[r2SCAN+rVV10] SrLaMgFeO₆ (No. 146): unit cell volume (hexagonal axes) = 339.6 Å³, number of formula units Z = 3
[HSE06 hybrid DFT] Ga₄PAs₂Sb (No. 82): cell volume = 378.3 Å³, number of formula units Z = 2
[r2SCAN meta-GGA] Mg₂Hf₄CN (No. 164): volume of the conventional unit cell = 141.9 Å³, number of atoms in the cell = 8, volume per atom = 17.74 Å³
[r2SCAN meta-GGA] TaPd₂Au₆ (No. 12): unit cell volume (18 atoms) = 303.3 Å³
[r2SCAN meta-GGA] Cs₂BaTe₂ (No. 164): unit-cell volume (5 atoms) = 254.2 Å³, volume per atom = 50.84 Å³
[r2SCAN+rVV10] LiAg₂IBr₂ (No. 119): unit cell volume (Z = 2) = 351.5 Å³
[HSE06+D3] Sc₆S₂Se₂Te₅ (No. 12): unit cell volume (30 atoms) = 824.1 Å³
[r2SCAN meta-GGA] KAgSiF₆ (No. 149): volume of the unit cell (Z = 1) = 142.6 Å³
[r2SCAN+rVV10] In₂₃MoSe₃₀S₆ (No. 8): cell volume V (Z = 2) = 3097 Å³
[r2SCAN meta-GGA] Fe4Pt4AlGa (P2/m): unit cell volume = 139.0 Å³, number of atoms in the cell = 10
[r2SCAN meta-GGA] LiNiSn (No. 129): cell volume V (Z = 2) = 107.5 Å³, volume per atom = 17.91 Å³
[r2SCAN+rVV10] AlAsO3 (R-3): conventional cell volume (hexagonal axes, Z = 6) = 369.3 Å³
[PET-MAD-S 1.6 (machine-learned potential)] MoSn3S8 (R-3m): unit cell volume (hexagonal axes, Z = 3) = 850.2 Å³, volume per atom = 23.62 Å³
[r2SCAN+rVV10] MnPt₃Te₈ (No. 166): unit cell volume (hexagonal axes) = 982.1 Å³, number of formula units Z = 3, volume per atom = 27.28 Å³
[DFT (PBEsol)] rock-salt MgS (Fm-3m): cell volume (8 atoms) = 138.9 Å³
[r2SCAN meta-GGA] TaMoRh₈ (No. 65): cell volume = 285.6 Å³, number of atoms in the cell = 20, volume per atom = 14.28 Å³
[r2SCAN+rVV10] BaAuBr (No. 62): unit cell volume = 362.2 Å³, number of atoms in the cell = 12, volume per atom = 30.18 Å³
[HISS] Ca₃TaO₄ (No. 13): unit cell volume (16 atoms) = 198.8 Å³
[DFT-LDA] WPt₂Ni (No. 119): unit cell volume = 109.7 Å³, number of formula units Z = 2
[GFN1-xTB (tight binding)] anatase TiO₂ (No. 141): volume of the conventional unit cell = 122.1 Å³, number of formula units Z = 4
[GFN1-xTB (tight binding)] α-Si3N4 (P31c): volume of the unit cell = 320.0 Å³, number of atoms in the cell = 28
[DFT (PBEsol)] LaYV₂O₈ (No. 119): unit cell volume = 336.7 Å³, number of atoms in the cell = 24
[BEEF-vdW] Ni₂B (No. 140): cell volume = 107.0 Å³, number of atoms in the cell = 12
[r2SCAN+rVV10] Ag₂PbIrCl₈ (No. 10): unit cell volume = 288.7 Å³, number of atoms in the cell = 12
[HSE06 hybrid DFT] CsCl-type ScRu: volume of the unit cell = 32.41 Å³, number of atoms in the cell = 2
[SevenNet-0+D3(BJ) (machine-learned potential)] HfSiO₄ (No. 22): conventional cell volume (Z = 8) = 893.5 Å³, volume per atom = 18.62 Å³
[PET-MAD-S 1.6 (machine-learned potential)] Ge₂HfN₄ (No. 160): unit cell volume (hexagonal axes) = 465.7 Å³, number of atoms in the cell = 42
[DFT (PBEsol)] YCuSi (No. 129): cell volume = 107.0 Å³, number of atoms in the cell = 6
[r2SCAN meta-GGA] Ag₂Li₂ZrO₄ (No. 12): unit cell volume = 224.7 Å³, number of atoms in the cell = 18
[HSE06 hybrid DFT] Au3AgSn3 (R-3): cell volume V (hexagonal axes) = 995.2 Å³, number of formula units Z = 6
[DFT (PBEsol)] BaCa₃O₁₂ (No. 5): cell volume V = 421.2 Å³, number of atoms in the cell = 32, volume per atom = 13.16 Å³
[r2SCAN meta-GGA] Hf₂FeCo₃ (No. 194): volume of the unit cell (Z = 2) = 167.0 Å³